DFT results

LaIn2Al (P4/mmm, tetragonal) by rVV10 => volume of the conventional unit cell 105.3 Å³, number of formula units Z 1, volume per atom 26.33 Å³
B2 TiRu (Pm-3m) by r2SCAN+SOC => volume of the conventional unit cell 28.85 Å³, number of atoms in the cell 2
trigonal Te (P3221) by DFT (LDA) => volume of the conventional unit cell (3 atoms) 96.42 Å³, volume per atom 32.14 Å³
BN (Fmm2) by rev-vdW-DF2 => volume of the conventional unit cell (Z = 4) 71.58 Å³, volume per atom 8.947 Å³
K4Bi2S (C2/m) by r2SCAN+rVV10 => volume of the conventional unit cell (14 atoms) 477.4 Å³
Nb2CN (C2/m) by DFT (r2SCAN) => volume of the conventional unit cell 265.6 Å³, number of atoms in the cell 24, volume per atom 11.07 Å³
Co2TeO6 (P312, trigonal) by r2SCAN+U => volume of the conventional unit cell (Z = 1) 90.72 Å³
MnOs4Co2Pd (I4/mmm, tetragonal) by HSEsol (remark: doubtful: it relaxed to a cell whose proportions differ from the given one's by over 8%) => volume of the conventional unit cell 210.5 Å³, number of atoms in the cell 16
Au5YS4 (P-1, triclinic) by DFT-PBEsol => volume of the conventional unit cell 212.8 Å³, number of atoms in the cell 10
V6C3N2 (C2/m, monoclinic) by r2SCAN+SOC => volume of the conventional unit cell (Z = 2) 209.2 Å³
Ti6CSb2 (Fm-3m, cubic) by DFT-PBEsol => volume of the conventional unit cell 565.9 Å³, number of atoms in the cell 36
Hf3ZrN3 (I-43m) by DFT (r2SCAN) => volume of the conventional unit cell (56 atoms) 749.3 Å³, volume per atom 13.38 Å³